DFT (r2SCAN) run on SrNbNO₂ (Ima2, No. 46) finished: formation energy from the elements = -2.56 eV/atom
r2SCAN+D3(BJ)-ATM run on intermetallic Ta₅V (P4/mmm, No. 123), -3% uniaxial strain along [110] finished: density of states N(E) averaged over approximately E_F ± 0.2 eV = 1.390 states/eV per atom, strain energy per atom = 7.979 meV atom⁻¹, tension-positive uniaxial stress = -4.882 GPa
r2SCAN+rVV10 run on CuB₂C₈N₈ (C2/m, No. 12) finished: hull distance = 633 meV atom⁻¹, cohesive energy = 5.82 eV/atom, calculated density = 1.74 g/cc
DFT (r2SCAN) run on scandium indium oxide (Sc₃InO) (Cm, No. 8) finished: saturation magnetization = 0.039 T, spin polarisation P(E_F) = -21 %
DFT (r2SCAN) run on L12 FePd₃, at 600 K finished: ω at 50% κ_ph accumulation = 72 cm-1, ω at 90% κ_ph accumulation = 156 cm-1
r2SCAN+rVV10 run on hcp Tl (10-10) deposited on tetragonal SnF₄ (001) (remark: this method failed a lab check: work of separation) finished: ideal work of separation (W_sep) = 0.54 J m-2
r2SCAN shifted to the HSE06 gap run on lanthanum aluminum titanium sulfide (La₃AlTiS₇) (P6₃, No. 173) finished: long-wavelength index of refraction = 2.83, ε_∞ = 7.99, index of refraction at 589 nm = 2.42, birefringence Δn at long wavelengths = 0.871, double refraction for 589 nm light = 1.064, absorption threshold for vertical transitions at α = 1 μm⁻¹ = 1.30 eV
DFT (r2SCAN) run on copper aluminum germanide (Cu₅AlGe) (P4/mmm, No. 123) finished: wavelength of the dip in reflectivity = 400 nm, R_min at the reflectivity dip = 44 %
hybrid DFT (HSE06) run on Ba(AsF₆)(BF₄) (Pnma, No. 62) finished: computed lowest direct bandgap = 8.15 eV, computed band gap in the presence of spin-orbit coupling = 8.15 eV
DFT (r2SCAN) run on radium bismuth iridium oxide (Ra₂BiIrO₆) (Fm-3m, No. 225) finished: occupation n_6s per Bi atom = 1.7, barycentre of the filled part of the Bi 6s band referenced to the Fermi energy = -9.08 eV, occupation n_6p per Bi atom = 1.3, barycentre of the filled part of the Bi 6p band referenced to the Fermi energy = -5.69 eV, occupation n_5d per Ir atom = 6.4, barycentre of the filled part of the Ir 5d band referenced to the Fermi energy = -4.46 eV
DFT (r2SCAN) run on intermetallic ScRh₂Ga₃ (Cmcm, No. 63) finished: principal component of the electric field gradient at the scandium site = -3.43 ×10²¹ V/m², η of the EFG at Sc = 0.60, absolute value of the nuclear quadrupole coupling constant of scandium = 18.2 MHz, highest nuclear quadrupole resonance frequency of scandium = 3.76 MHz, principal component of the electric field gradient at the rhodium site = -5.17 ×10²¹ V/m², η of the EFG at Rh = 0.55
DFT (PBEsol) run on InAlB2N4 (Pmm2), neutral B vacancy, 32-atom cell (remark: doubtful: the moment doesn't fit the electron count, so bands are partly filled on this k-mesh) finished: net spin magnetisation per cell = 2.039 Bohr magnetons, maximum local spin moment = 0.226 Bohr magnetons
r2SCAN+rVV10 run on europium zinc germanide (EuZnGe) (P6₃/mmc, No. 194) finished: E(lowest collinear) − E(noncollinear) = 0.0 meV per magnetic atom, energy gain of noncollinear order at fixed geometry = 0.0 meV per magnetic atom, stabilisation energy of non-coplanar magnetic order with respect to the lowest-energy planar or collinear order = 0.0 meV per magnetic atom, energy gain ΔE of the lowest spin order identified, collinear or noncollinear, vs. the candidate's own order = 0.0 meV per magnetic atom, net magnetic moment per magnetic atom with unconstrained spin directions = 7.02 Bohr magnetons, net magnetization after relaxing the spin orientations = 1.22 T
r2SCAN+rVV10 run on La₄BiPTe₂ (P2/m, No. 10) finished: elastic stiffness constant C46 = 22.0 GPa
DFT (r2SCAN) run on intermetallic SrAuZn₂Ga (Imm2, No. 44) finished: interband part of Im ε(ω) at a photon energy of 0.5 eV = 58, interband part of Im ε(ω) at a photon energy of 0.75 eV = 46, interband part of Im ε(ω) at a photon energy of 1 eV = 31, interband part of Im ε(ω) at a photon energy of 1.25 eV = 26, interband part of Im ε(ω) at a photon energy of 1.5 eV = 24, interband part of Im ε(ω) at a photon energy of 2 eV = 14
DFT (PBEsol) run on intermetallic Co₃Al (Pm-3m, No. 221) finished: magnetization M = 0.95 Bohr magnetons per atom